Calculated properties

HSE06 gives MnMo₅ [Cmmm, No. 65] (remark: not the ground state) a total magnetic moment of 2.97 μB per formula unit.
r²SCAN gives HfOs₃B₄ [P6₃/m, No. 176] a total magnetic moment of 0.00 μB per formula unit.